Simulation summary

At the DFT (r2SCAN) level, LiBrF2 (space group P63/mmc) shows a volume of the conventional unit cell (8 atoms) of 121.9 Å³ and a volume per atom of 15.23 Å³.

According to DFT (PBEsol), titanium tin carbide MAX phase has a volume of the conventional unit cell (8 atoms) of 116.3 Å³ and a volume per atom of 14.54 Å³.

According to DFT (r2SCAN), Sn2IrCoMg2 (space group P-4m2, #115) has a volume of the unit cell (6 atoms) of 112.8 Å³.

According to MACE-MPA-0+D3(BJ) (machine-learned potential), Ga2SeS (space group Pm, #6) has a conventional cell volume of 186.2 Å³ and a number of formula units Z of 2.

At the r2SCAN+rVV10 level, K2CdZnP2 (space group Ibam) shows a unit cell volume of 566.6 Å³ and a number of formula units Z of 4.

At the PET-MAD-S 1.6 (machine-learned potential) level, cadmium silicon phosphide (space group R3m, #160) shows a conventional cell volume (hexagonal axes, 12 atoms) of 264.1 Å³ and a volume per atom of 22.01 Å³.

At the r2SCAN+rVV10 level, barium trisulfide (space group P2_12_12, #18) shows a cell volume of 424.3 Å³ and a number of formula units Z of 4.

At the MACE-MPA-0 (machine-learned potential) level, AlYO2S (space group P4mm, #99) shows a unit-cell volume of 73.74 Å³ and a number of atoms in the cell of 5.

At the DFT (PBE) level, CuNi2Ir (space group P4/mmm, #123) shows a unit-cell volume of 48.69 Å³, a number of formula units Z of 1 and a volume per atom of 12.17 Å³.

At the DFT (PBEsol) level, Ni2GeSi (space group Pmc2_1, #26) shows a volume of the unit cell of 99.80 Å³, a number of atoms in the cell of 8 and a volume per atom of 12.47 Å³.

According to DFT (r2SCAN), CrGaMgS4 (space group Imma, #74) has a unit cell volume of 523.3 Å³, a number of formula units Z of 4 and a volume per atom of 18.69 Å³.

At the DFT (PBEsol) level, PtPdCaGe2 (space group I-4m2, #119) shows a unit-cell volume of 184.5 Å³ and a number of atoms in the cell of 10.

According to DFT (PBEsol), Zn2SbTi3O8 (space group R-3m) has a cell volume (hexagonal axes, 42 atoms) of 477.4 Å³.

At the r2SCANh level, Ba2PbTiO6 (space group P4mm) shows a cell volume V (Z = 1) of 142.7 Å³.

According to DFT (r2SCAN), Al5Mn2V (space group I4/mmm, #139) has a unit cell volume (16 atoms) of 224.5 Å³.

At the DFT (r2SCAN) level, WRu6Al5 (space group Cmmm) shows a volume of the unit cell (24 atoms) of 325.0 Å³ and a volume per atom of 13.54 Å³.

At the PET-OMATPES (a learned potential that was trained on r2SCAN), at its own relaxed structure and not DFT's level, D022 TaPd3 (space group I4/mmm) shows a cell volume V (8 atoms) of 121.9 Å³.

According to DFT (PBE), thallium tetrachlorogallate (space group I4_1/a, #88) has a unit cell volume of 774.2 Å³ and a number of formula units Z of 4.

According to PET-OMat-S (machine-learned potential), MoTi3N4 (space group C2/m, #12) has a unit cell volume (16 atoms) of 155.4 Å³ and a volume per atom of 9.712 Å³.

According to MACE-MPA-0+D3(BJ) (machine-learned potential), gamma-indium monoselenide has a unit-cell volume (hexagonal axes) of 362.2 Å³ and a number of atoms in the cell of 12.

According to AM05, InTi2HfB (space group P4/mmm, #123) has a conventional cell volume of 84.03 Å³, a number of formula units Z of 1 and a volume per atom of 16.81 Å³.

According to hybrid DFT (HSE06), Li2Cd2PSb (space group R3m) has a unit-cell volume (hexagonal axes) of 391.9 Å³, a number of formula units Z of 3 and a volume per atom of 21.77 Å³.

According to DFT (PBEsol), tungsten trisulphide (space group Pm-3m, #221) has a cell volume V of 100.1 Å³ and a number of formula units Z of 1.

According to DFT (PBE), CsCl-type PdCa (space group Pm-3m, #221) has a cell volume V (2 atoms) of 44.30 Å³.